First-principles data

Task: estimate the r2SCAN result for Mg2Cu [Fddd].
Answer: cell volume V 851.5 Å³, number of atoms in the cell 48 and volume per atom 17.74 Å³

Q: What does r2SCAN give for Zr₂Os₃Sb₂ [R3m, No. 160]?
A: The cell volume (hexagonal axes) is 392.1 Å³, the number of formula units Z is 3 and the volume per atom is 18.67 Å³.

Q: What does PET-OMat-S (machine-learned potential) give for Co₃NiAg₄Cu₈ [P3m1, No. 156]?
A: The unit-cell volume (16 atoms) is 211.3 Å³.

Q: What does r2SCAN give for Mg₂Cd₃Se₂Te₃ [I4̄m2, No. 119]?
A: The unit cell volume is 639.8 Å³, the number of formula units Z is 2 and the volume per atom is 31.99 Å³.

Q: What does r2SCAN+rVV10 give for KCu₃O₂ [P2, No. 3]?
A: The volume of the unit cell (12 atoms) is 183.6 Å³.

Q: What does PBEsol give for Ba2SrAlO [P4/mmm]?
A: The unit cell volume is 148.4 Å³ and the number of atoms in the cell is 5.

Task: estimate the MS-B86bl result for NbRuGe [P6̄m2, No. 187].
Answer: volume of the unit cell (Z = 1) 45.69 Å³

Q: What does SevenNet-l3i5+D3(BJ) (machine-learned potential) give for BaSr₂P₂O₈ [R3̄m, No. 166]?
A: The unit cell volume (hexagonal axes) is 524.4 Å³, the number of formula units Z is 3 and the volume per atom is 13.45 Å³.